Calculated properties

phonons alone in r2SCAN, at 300 K gives V3GeC [Cmcm] an electron MFP at 300 K (r²SCAN, incl. SOC correction if any) of 3.1 nm and a ρ_ph(300 K) from r2SCAN with any SOC correction of 51.54 micro-ohm cm.

phonons alone in r2SCAN, at 300 K predicts that Ti7NbN8 [Fm-3m] has an electron MFP at 300 K (r²SCAN, incl. SOC correction if any) of 2.7 nm and a ρ_ph(300 K) of 25.85 micro-ohm cm.

phonons alone in r2SCAN, at 300 K predicts that ScNi4P2 [P42/mnm] has an electron MFP at 300 K (r²SCAN, incl. SOC correction if any) of 4.0 nm and a ρ_ph(300 K) of 44.31 micro-ohm cm.